| compound | symmetry | theory | result |
|---|---|---|---|
| Cu23Ag17 | P1 | r2SCAN | density 9.75 g/cm³; energy above competing phases 115 meV/atom; cohesive energy 3.34 eV/atom; states at Fermi level 0.28 per eV per atom |
| InYO₂ | No. 66 | r2SCAN | density 6.611 g/cm³; mean distance to the nearest neighbour 2.497 Å; lattice constant a 2.968 Å; lattice constant b 13.46 Å; lattice constant c 5.930 Å; mean distance from the O site to its 7 nearest neighbours 2.508 Å |
| Ca2Pt3Al9 | Cmcm | r2SCAN | density 6.36 g/cm³; energy above competing phases -102 meV/atom; cohesive energy 4.69 eV/atom; states at Fermi level 0.15 per eV per atom |
| ZrHSe | Cm | r2SCAN+rVV10 | density 6.38 g/cm³; energy above competing phases -12 meV/atom; cohesive energy 4.85 eV/atom; states at Fermi level 0.07 per eV per atom |
| NaSr4SnSe3S | Pmmn | r2SCAN | density 4.17 g/cm³; energy above competing phases 40 meV/atom; cohesive energy 4.14 eV/atom |
| SrLaPd | Cmcm | r2SCAN+rVV10 | density 5.34 g/cm³; energy above competing phases 42 meV/atom; cohesive energy 4.03 eV/atom; states at Fermi level 0.88 per eV per atom |
| Sc₄NiAl | No. 216 | r2SCAN | density 3.63 g/cm³ |
| Mn4FeGa | Cm | r2SCAN | density 6.97 g/cm³; energy above competing phases 57 meV/atom; cohesive energy 3.46 eV/atom; states at Fermi level 0.46 per eV per atom |